HSEsol gives TiPoO4 in Cmc21 a cell volume V (Z = 4) of 292.3 Å³. PBEsol predicts that NaLaLiInCl6 in R3 has a cell volume V (hexagonal axes, 30 atoms) of 824.7 Å³. BEEF-vdW predicts that SrPtSn in P4/nmm has a cell volume V of 168.6 Å³, a number of formula units Z of 2 and a volume per atom of 28.09 Å³. r²SCAN+rVV10 gives CsFe2As2 in I4/mmm a cell volume V (Z = 2) of 236.8 Å³. r2SCAN gives A-type Y2O3 in P-3m1 a cell volume V of 67.66 Å³ and a number of formula units Z of 1. PET-OMAD-S (machine-learned potential) predicts that C3Si5 in C2/c has a cell volume V (32 atoms) of 403.6 Å³. MACE-MPA-0 (machine-learned potential) predicts that SrPtZn in P-6m2 has a cell volume V of 72.84 Å³ and a number of atoms in the cell of 3. PBEsol gives ordered Ge0.4Si0.6 in P6_3/mmc a cell volume V (10 atoms) of 178.4 Å³.